DFT results

Formula	Symmetry	Method	Result
Mg4CuS5	I4/mmm	DFT-PBEsol	volume of the unit cell 333.9 Å³; number of atoms in the cell 20; volume per atom 16.70 Å³
Ru5 Si3	P63/mcm, No. 193	DFT-PBE	unit cell volume 215.0 Å³; number of atoms in the cell 16
Al1 Ni1 Ti1	Amm2, No. 38	MEAM (force field)	cell volume V (Z = 8) 337.7 Å³; volume per atom 14.07 Å³
La2 N5 P1 Th1	I4/mcm, No. 140	DFT-r2SCAN	unit cell volume 503.6 Å³; number of atoms in the cell 36
Co2 Fe1 Hf6 N6	Fmmm, No. 69	DFT-PBEsol	conventional cell volume (60 atoms) 681.0 Å³
bismuth vanadate	Pbcn, No. 60	DFT-HSE06	conventional cell volume 321.7 Å³; number of formula units Z 4
C1 O1 Ti1 W1	R3m, No. 160	DFT-r2SCAN	volume of the conventional unit cell (hexagonal axes) 126.1 Å³; number of formula units Z 3
MgZn2S3	Imm2	r2SCAN+rVV10	volume of the unit cell 244.4 Å³; number of formula units Z 2
Br3 Cu1 Fr4	Cmmm, No. 65	MS1	unit cell volume 848.5 Å³; number of atoms in the cell 16; volume per atom 53.03 Å³
zirconium nitride	P63/mmc, No. 194	PET-MAD-S 1.6 (machine-learned potential)	cell volume 48.07 Å³; number of formula units Z 2
Ag1 C1 N1 O1	Cmcm, No. 63	r2SCAN+D3(BJ)	unit-cell volume 234.7 Å³; number of atoms in the cell 16
ScO2	C2/m	optB88-vdW	conventional cell volume (Z = 4) 128.3 Å³